Calculated properties

ZB GaAs, +2.25% shear deformation between [110] and [001] / GGA-PBE / strain-induced change in total energy 1.945 meV per atom / τ_shear 1.167 GPa